r2SCAN run on NbCo8 [Immm] finished: mass per unit volume = 9.083 g cm⁻³, mean nearest-neighbour (NN) spacing = 2.429 Å, mean interatomic distance between niobium and its 12 nearest neighbouring atoms = 2.592 Å
r2SCAN+rVV10 run on YSc2Sb [Cmcm] finished: magnetic moment = 0.0 μB per atom
r2SCAN+rVV10 run on C8H17N3O5 [P21] finished: N 2p electron count per atom (filled states) = 3.8, DOS-weighted average of E − E_VBM over occupied N 2p states = -5.63 eV
r2SCAN run on V3ZnC [Cmcm] finished: elastic modulus c44 = 64.0 GPa, elastic modulus c55 = 96.1 GPa, elastic modulus c66 = 135 GPa
r2SCAN+SOC run on YPt2Al3 [P6/mmm] finished: volume per atom = 17 Å^3/atom
r2SCAN run on Cu2HgSiS4 [I-42m] finished: rms displacement of Si along one axis at 0 K = 4.7 pm, rms displacement of Si along one axis at room temperature = 8.4 pm, rms displacement of S along one axis at 0 K = 5.0 pm, rms displacement of S along one axis at room temperature = 9.5 pm, rms displacement of Cu along one axis at 0 K = 5.4 pm, rms displacement of Cu along one axis at room temperature = 12.7 pm
r2SCAN shifted to the HSE06 gap run on CaNbF6 [P-1] finished: n(0) = 1.42, electronic dielectric constant = 2.02, RI at 589 nm = 1.47, birefringence in the long-wavelength limit = 0.008, Δn at 589 nm = 0.012, threshold energy for direct absorption of 1 per micrometer = 2.35 eV
r2SCAN+rVV10 run on C10H8N14Zn [P-1], (001) surface, ending in H over N finished: mean in-plane tensile surface stress = 0.1 N/m
PBEsol+DMFT run on AgCuFe2O4 [P-6m2], Mn substituting for Ag, 1 in 4 finished: largest persistent d-electron local moment in the paramagnet = 4.744 μB, highest instantaneous on-site magnetic moment of the d electrons = 4.768 μB
optB88-vdW run on NbTe [P-6m2] (remark: without LO-TO splitting) finished: highest optical phonon frequency at Γ = 214 cm^-1
r2SCAN with HSE06 band edges run on FeNb electrode on a-ZrO2 (remark: a learned potential made the glass; doubtful) finished: hole barrier height = 3.924 eV
r2SCAN+rVV10 run on K2Ag2ThS4 [C2/m] finished: DOS-weighted average of E − E_VBM over occupied Th 5f states = -1.67 eV, S 3p electron count per atom (filled states) = 4.9, DOS-weighted average of E − E_VBM over occupied S 3p states = -2.40 eV
r2SCAN with HSE06 band edges run on O-terminated diamond(001)/PtTe interface (remark: this method failed its lab check) finished: electron barrier height = 2.58 eV, hole barrier height = 2.72 eV
r2SCAN run on AgZnGaF6 [P-31c] finished: effective mass of conduction electrons within the a–b plane = 0.49 m0, electron mass parallel to the c-axis = 0.52 m0
r2SCAN run on MgHfO3 [R3c] (remark: doubtful) finished: κ_ph ∥ c at room temperature = 13.53 W m-1 K-1
PBEsol run on CrNiAs [P-62m] finished: spin-resolved e-ph coupling parameter λ (minority spin) = 0.19, minority-spin transport electron-phonon coupling constant = 0.18